First-principles data

| Crystal | Space group | System | experiment | Theory | Result |
|---|---|---|---|---|---|
| ordered Sr0.75Ca0.25VO3 | P2/m | - | - | r2SCAN+U | average Bader charge of Sr 1.63 e; average Bader charge of Ca 1.64 e; average Bader charge of V 2.21 e; average Bader charge of O -1.28 e |
| Sc2C | P-3m1 | Cd on the Sc site, site fraction 1/18 | - | r²SCAN | DOS within ~0.4 eV of E_F 0.658 states/eV per atom |
| NaBaTaNbO5N | P4mm | - | - | r2SCAN+rVV10 | bulk elastic modulus 153 GPa |
| PbZrO4 | I41/a | - | - | r²SCAN | CBM effective mass 0.45 mₑ |
| CdSiAsP | Cc | O on the As site | - | r2SCAN with HSE06 band edges | zero-phonon energy for hole capture at a centre of charge -1 1.02 eV; d_FC (hole capture, initial charge state -1) 0.55 eV; ⟨ħω⟩ (h⁺ capture, initial q = -1) 23 meV; lower bound to the Huang-Rhys S factor for hole capture at a centre in charge state -1 23.9; classical barrier for nonradiative hole capture in charge state -1 0.10 eV; emission peak energy for radiative hole capture in charge state -1 0.48 eV |
| ordered Ga0.25Al0.75P | P-43m | - | - | r2SCAN+rVV10 | atomic volume 20.4 Å^3/atom |
| C18H24CuN6O6 | P-1 | - | - | r2SCAN+rVV10 | saturation magnetization 0.024 T |
| Y2SeS2 | Immm | - | - | r2SCAN+rVV10 and r2SCAN | effective LO phonon energy ħω_LO 37 meV |
| BaIn4Sn3 | P4/mmm | - | - | r²SCAN | plasma frequency ω_p 5.16 eV; √⟨v_F²⟩ 9.83 ×10⁵ m/s; product of resistivity and mean free path 19.4 ×10⁻¹⁶ Ω m²; minimum plasma frequency 1.91 eV; max. plasma freq. 6.17 eV; product of resistivity and electron mean free path along the most favourable axis 13.8 ×10⁻¹⁶ Ω m² |
| Mg2InPN4 | Pmn21 | interstitial H | - | DD-RSH-CAM | (-/+) thermodynamic transition level above the valence band edge 3.33 eV; (-/+) thermodynamic transition level below the conduction band edge 0.57 eV |
| monoclinic Dy2O3 | - | - | Dy2O3 (Ia-3): formation enthalpy = -1860 kJ/mol | r²SCAN | ΔE_f -3.88 eV/atom |
| BaPbO3 | I4/mcm | using the BaZrO3 cell parameters | - | LDA | computed energy gap 0.00 eV |